First-principles data

| formula | space group | system | functional | result |
|---|---|---|---|---|
| hexagonal diamond Si | P63/mmc | +2% biaxial strain in the (11-20) plane, other dimensions held | SCC-DFTB (tight binding) | min. optical phonon freq. at Γ (imag. as negative) 129.9 cm-1 |
| ordered In0.4Al0.6As | I-4m2 | external pressure of 4 GPa | DFT-r2SCAN | min. optical phonon freq. at Γ (imag. as negative) 48.30 cm-1 |
| AuZnIn | F-43m | - | DFT-PBEsol | min. optical phonon freq. at Γ (imag. as negative) 118.2 cm-1; electron mean free path at 300 K 12.93 nm |
| PbSi3 | C2/m | keeping the GeSi3 lattice | DFT-PBEsol | min. optical phonon freq. at Γ (imag. as negative) -40.40 cm-1 |